DFT results

## YMoN2 in No. 62
r2SCAN results
plasma frequency: 1.93 eV
rms Fermi velocity: 4.87 ×10⁵ m/s
resistivity times mean free path: 68.1 ×10⁻¹⁶ Ω m²
lowest plasma frequency: 1.65 eV
highest plasma frequency: 2.34 eV
resistivity times mean free path along best axis: 48.5 ×10⁻¹⁶ Ω m²

## κ-Zr9Mo4S
r2SCAN results
plasma frequency: 2.00 eV
rms Fermi velocity: 1.89 ×10⁵ m/s
resistivity times mean free path: 25.5 ×10⁻¹⁶ Ω m²
lowest plasma frequency: 1.74 eV
highest plasma frequency: 2.44 eV
resistivity times mean free path along best axis: 17.4 ×10⁻¹⁶ Ω m²

## Ag6Zn3Al in No. 11
r2SCAN results
plasma frequency: 7.17 eV
rms Fermi velocity: 11.3 ×10⁵ m/s
resistivity times mean free path: 11.4 ×10⁻¹⁶ Ω m²
lowest plasma frequency: 6.02 eV
highest plasma frequency: 8.35 eV
resistivity times mean free path along best axis: 8.65 ×10⁻¹⁶ Ω m²

## Ac2MnN4 in No. 11
r2SCAN results
plasma frequency: 1.16 eV
rms Fermi velocity: 1.56 ×10⁵ m/s
resistivity times mean free path: 61.3 ×10⁻¹⁶ Ω m²
lowest plasma frequency: 0.62 eV
highest plasma frequency: 1.69 eV
resistivity times mean free path along best axis: 30.5 ×10⁻¹⁶ Ω m²

## ZnIn3Sn in P21/c
r2SCAN results
plasma frequency: 5.86 eV
rms Fermi velocity: 9.14 ×10⁵ m/s
resistivity times mean free path: 14.2 ×10⁻¹⁶ Ω m²
lowest plasma frequency: 4.81 eV
highest plasma frequency: 6.67 eV
resistivity times mean free path along best axis: 11.6 ×10⁻¹⁶ Ω m²

## HfZrTiNiPd3As4 in No. 6
r2SCAN results
plasma frequency: 0.83 eV
rms Fermi velocity: 2.21 ×10⁵ m/s
resistivity times mean free path: 168 ×10⁻¹⁶ Ω m²
lowest plasma frequency: 0.59 eV
highest plasma frequency: 1.00 eV
resistivity times mean free path along best axis: 109 ×10⁻¹⁶ Ω m²

## Sc5NiCu4 in No. 123
r2SCAN results
plasma frequency: 4.97 eV
rms Fermi velocity: 5.02 ×10⁵ m/s
resistivity times mean free path: 10.4 ×10⁻¹⁶ Ω m²
lowest plasma frequency: 4.18 eV
highest plasma frequency: 5.32 eV
resistivity times mean free path along best axis: 9.09 ×10⁻¹⁶ Ω m²

## Co2PdSn4 in No. 166
r2SCAN results
plasma frequency: 4.20 eV
rms Fermi velocity: 4.84 ×10⁵ m/s
resistivity times mean free path: 14.3 ×10⁻¹⁶ Ω m²
lowest plasma frequency: 2.85 eV
highest plasma frequency: 4.74 eV
resistivity times mean free path along best axis: 11.4 ×10⁻¹⁶ Ω m²

## Sc2MnGe2 in No. 127
r2SCAN results
plasma frequency: 2.75 eV
rms Fermi velocity: 3.54 ×10⁵ m/s
resistivity times mean free path: 25.3 ×10⁻¹⁶ Ω m²
lowest plasma frequency: 2.56 eV
highest plasma frequency: 2.83 eV
resistivity times mean free path along best axis: 25.2 ×10⁻¹⁶ Ω m²

## MnRhPd6 in No. 12
r2SCAN results
plasma frequency: 3.80 eV
rms Fermi velocity: 2.96 ×10⁵ m/s
resistivity times mean free path: 13.5 ×10⁻¹⁶ Ω m²
lowest plasma frequency: 3.68 eV
highest plasma frequency: 3.90 eV
resistivity times mean free path along best axis: 12.5 ×10⁻¹⁶ Ω m²

## Ca3Ag8 in Im-3m
r2SCAN results
plasma frequency: 3.74 eV
rms Fermi velocity: 5.60 ×10⁵ m/s
resistivity times mean free path: 20.9 ×10⁻¹⁶ Ω m²

## TaIrB3 in No. 63
r2SCAN results
plasma frequency: 4.64 eV
rms Fermi velocity: 5.71 ×10⁵ m/s
resistivity times mean free path: 13.9 ×10⁻¹⁶ Ω m²
lowest plasma frequency: 3.35 eV
highest plasma frequency: 5.53 eV
resistivity times mean free path along best axis: 10.3 ×10⁻¹⁶ Ω m²

## V6Si5 in Ibam
r2SCAN results
plasma frequency: 2.17 eV
rms Fermi velocity: 1.94 ×10⁵ m/s
resistivity times mean free path: 22.2 ×10⁻¹⁶ Ω m²
lowest plasma frequency: 1.75 eV
highest plasma frequency: 2.43 eV
resistivity times mean free path along best axis: 17.7 ×10⁻¹⁶ Ω m²

## BaPd2In in No. 194
r2SCAN results
plasma frequency: 4.67 eV
rms Fermi velocity: 6.31 ×10⁵ m/s
resistivity times mean free path: 15.2 ×10⁻¹⁶ Ω m²
lowest plasma frequency: 2.26 eV
highest plasma frequency: 5.49 eV
resistivity times mean free path along best axis: 11.5 ×10⁻¹⁶ Ω m²

## Ag6ZrF12 in R-3
r2SCAN results
plasma frequency: 0.51 eV
rms Fermi velocity: 0.54 ×10⁵ m/s
resistivity times mean free path: 108 ×10⁻¹⁶ Ω m²
lowest plasma frequency: 0.36 eV
highest plasma frequency: 0.57 eV
resistivity times mean free path along best axis: 89.3 ×10⁻¹⁶ Ω m²

## Sc4PtAg2In in No. 166
r2SCAN results
plasma frequency: 3.90 eV
rms Fermi velocity: 4.06 ×10⁵ m/s
resistivity times mean free path: 13.8 ×10⁻¹⁶ Ω m²
lowest plasma frequency: 3.38 eV
highest plasma frequency: 4.13 eV
resistivity times mean free path along best axis: 12.5 ×10⁻¹⁶ Ω m²

## BaSi6 in No. 229
r2SCAN results
plasma frequency: 4.02 eV
rms Fermi velocity: 6.80 ×10⁵ m/s
resistivity times mean free path: 21.7 ×10⁻¹⁶ Ω m²

## NbRuAs in No. 189
r2SCAN results
plasma frequency: 1.90 eV
rms Fermi velocity: 1.69 ×10⁵ m/s
resistivity times mean free path: 26.9 ×10⁻¹⁶ Ω m²
lowest plasma frequency: 1.77 eV
highest plasma frequency: 2.14 eV
resistivity times mean free path along best axis: 24.1 ×10⁻¹⁶ Ω m²

## Sr2Au3GaAl4 in No. 115
r2SCAN results
plasma frequency: 5.15 eV
rms Fermi velocity: 7.29 ×10⁵ m/s
resistivity times mean free path: 14.2 ×10⁻¹⁶ Ω m²
lowest plasma frequency: 3.27 eV
highest plasma frequency: 5.87 eV
resistivity times mean free path along best axis: 11.0 ×10⁻¹⁶ Ω m²

## Fe3Ti(PO4)6 in No. 146
r2SCAN+U results
plasma frequency: 0.32 eV
rms Fermi velocity: 0.54 ×10⁵ m/s
resistivity times mean free path: 283 ×10⁻¹⁶ Ω m²
lowest plasma frequency: 0.22 eV
highest plasma frequency: 0.36 eV
resistivity times mean free path along best axis: 232 ×10⁻¹⁶ Ω m²

## Zr2Sb in No. 12
r2SCAN results
plasma frequency: 3.70 eV
rms Fermi velocity: 4.86 ×10⁵ m/s
resistivity times mean free path: 19.2 ×10⁻¹⁶ Ω m²
lowest plasma frequency: 2.15 eV
highest plasma frequency: 4.32 eV
resistivity times mean free path along best axis: 14.6 ×10⁻¹⁶ Ω m²

## Hf3Ge in No. 82
r2SCAN results
plasma frequency: 1.85 eV
rms Fermi velocity: 1.86 ×10⁵ m/s
resistivity times mean free path: 28.6 ×10⁻¹⁶ Ω m²
lowest plasma frequency: 1.55 eV
highest plasma frequency: 2.33 eV
resistivity times mean free path along best axis: 18.7 ×10⁻¹⁶ Ω m²

## TaMoFe4 in No. 216
r2SCAN results
plasma frequency: 3.08 eV
rms Fermi velocity: 3.02 ×10⁵ m/s
resistivity times mean free path: 16.5 ×10⁻¹⁶ Ω m²
spin polarisation of current: -54 %

## MgPt2Ag in No. 139
r2SCAN results
plasma frequency: 6.69 eV
rms Fermi velocity: 9.06 ×10⁵ m/s
resistivity times mean free path: 10.2 ×10⁻¹⁶ Ω m²
lowest plasma frequency: 5.83 eV
highest plasma frequency: 7.08 eV
resistivity times mean free path along best axis: 9.30 ×10⁻¹⁶ Ω m²

## Mo3OsBe8 in No. 156
r2SCAN results
plasma frequency: 4.08 eV
rms Fermi velocity: 5.06 ×10⁵ m/s
resistivity times mean free path: 15.8 ×10⁻¹⁶ Ω m²
lowest plasma frequency: 3.84 eV
highest plasma frequency: 4.51 eV
resistivity times mean free path along best axis: 13.4 ×10⁻¹⁶ Ω m²

## Pd4Pt2Bi in C2/m
r2SCAN results
plasma frequency: 3.79 eV
rms Fermi velocity: 3.12 ×10⁵ m/s
resistivity times mean free path: 12.2 ×10⁻¹⁶ Ω m²
lowest plasma frequency: 3.43 eV
highest plasma frequency: 4.03 eV
resistivity times mean free path along best axis: 11.8 ×10⁻¹⁶ Ω m²

## TaGaAl in Cmcm
r2SCAN results
plasma frequency: 4.60 eV
rms Fermi velocity: 6.78 ×10⁵ m/s
resistivity times mean free path: 16.5 ×10⁻¹⁶ Ω m²
lowest plasma frequency: 3.75 eV
highest plasma frequency: 5.76 eV
resistivity times mean free path along best axis: 10.6 ×10⁻¹⁶ Ω m²

## Zr3NiIrCuAl3 in No. 174
r2SCAN results
plasma frequency: 3.01 eV
rms Fermi velocity: 4.53 ×10⁵ m/s
resistivity times mean free path: 25.9 ×10⁻¹⁶ Ω m²
lowest plasma frequency: 0.92 eV
highest plasma frequency: 5.05 eV
resistivity times mean free path along best axis: 9.35 ×10⁻¹⁶ Ω m²

## VNi2Pt2 in No. 15
r2SCAN results
plasma frequency: 2.63 eV
rms Fermi velocity: 1.86 ×10⁵ m/s
resistivity times mean free path: 14.6 ×10⁻¹⁶ Ω m²
lowest plasma frequency: 2.43 eV
highest plasma frequency: 2.98 eV
resistivity times mean free path along best axis: 11.8 ×10⁻¹⁶ Ω m²

## LuAuSi in No. 187
r2SCAN results
plasma frequency: 2.08 eV
rms Fermi velocity: 4.94 ×10⁵ m/s
resistivity times mean free path: 71.8 ×10⁻¹⁶ Ω m²
lowest plasma frequency: 1.65 eV
highest plasma frequency: 2.26 eV
resistivity times mean free path along best axis: 68.4 ×10⁻¹⁶ Ω m²

## Sc2ZrZnC in No. 123
r2SCAN results
plasma frequency: 1.95 eV
rms Fermi velocity: 2.57 ×10⁵ m/s
resistivity times mean free path: 35.5 ×10⁻¹⁶ Ω m²
lowest plasma frequency: 1.86 eV
highest plasma frequency: 2.10 eV
resistivity times mean free path along best axis: 31.5 ×10⁻¹⁶ Ω m²

## Fe3Pd12Ag in P4/mmm
r2SCAN results
plasma frequency: 5.30 eV
rms Fermi velocity: 4.90 ×10⁵ m/s
resistivity times mean free path: 11.6 ×10⁻¹⁶ Ω m²
lowest plasma frequency: 5.14 eV
highest plasma frequency: 5.37 eV
resistivity times mean free path along best axis: 10.6 ×10⁻¹⁶ Ω m²